Computed values

Formula	Space group	Functional	Result
orthorhombic In1 Ni2 Y2	#65	DFT-r2SCAN	phonon-limited resistivity at 300 K along the most conductive direction (r2SCAN) 11.84 μΩ cm
cubic Au2 K1	#227	DFT-r2SCAN	phonon-limited resistivity at 300 K along the most conductive direction (r2SCAN) 23.38 μΩ cm; ρ_max/ρ_min over crystal directions in r2SCAN 1; Ziman resistivity ρ_e-ph at T = 77 K (r²SCAN) 5.47 μΩ cm; temperature coefficient of the phonon-limited resistivity at 300 K in r2SCAN 0.34 % per K; Drude momentum relaxation time at T = 300 K calculated with r²SCAN 8.1 fs; ħω_p (r²SCAN) 5.08 eV
cubic B1 Sb1 Sc3	#221	DFT-r2SCAN	phonon-limited resistivity at 300 K along the most conductive direction (r2SCAN) 37.05 μΩ cm; ρ_max/ρ_min over crystal directions in r2SCAN 1; Ziman resistivity ρ_e-ph at T = 77 K (r²SCAN) 4.79 μΩ cm; temperature coefficient of the phonon-limited resistivity at 300 K in r2SCAN 0.38 % per K; Drude relaxation time at 300 K 14.6 fs; ħω_p (r²SCAN) 3.01 eV
cubic Ba1 H6 Ni1 Rb1	#216	DFT-r2SCAN	phonon-limited resistivity at 300 K along the most conductive direction (r2SCAN) 26.24 μΩ cm
TiBH	R-3m	DFT-r2SCAN	phonon-limited resistivity at 300 K along the most conductive direction (r2SCAN) 11.31 μΩ cm
cubic Ba1 Cd1	#221	DFT-r2SCAN	phonon-limited resistivity at 300 K along the most conductive direction (r2SCAN) 26.56 μΩ cm; ρ_max/ρ_min over crystal directions in r2SCAN 1; Ziman resistivity ρ_e-ph at T = 77 K (r²SCAN) 6.20 μΩ cm; temperature coefficient of the phonon-limited resistivity at 300 K in r2SCAN 0.338 % per K; Drude momentum relaxation time at T = 300 K calculated with r²SCAN 8.7 fs; ħω_p (r²SCAN) 4.60 eV
tetragonal H2 Rh1 Sr2	#139	DFT-r2SCAN	phonon-limited resistivity at 300 K along the most conductive direction (r2SCAN) 35.11 μΩ cm; ρ_max/ρ_min over crystal directions in r2SCAN 1.3; Ziman resistivity ρ_e-ph at T = 77 K (r²SCAN) 7.32 μΩ cm; temperature coefficient of the phonon-limited resistivity at 300 K in r2SCAN 0.403 % per K; Drude momentum relaxation time at T = 300 K calculated with r²SCAN 13.1 fs; ħω_p (r²SCAN) 3.01 eV